formula  space group  method  median energy of the optical transitions [eV]
bismuth niobate (BiNbO4)  C2/c  GGA-PBEsol  5.845
SrPbPI  Pmm2  rVV10  3.374